DFT results

PBEsol gives molybdenum phosphide in P-6m2 (+1.5% strain along the [1-100] axis, no transverse cell relaxation) a mean NN distance of 2.446 angstrom, a smallest first-neighbour distance of phosphorus of 2.446 angstrom and a maximum first-shell bond length around phosphorus of 2.453 angstrom.

LDA gives MoRu2Al intermetallic in Fm-3m a N(E) within ~0.2 eV of EF of 0.861 states/eV per atom and a mean magnitude of the group velocity on the Fermi surface of 2.651 10⁵ m/s.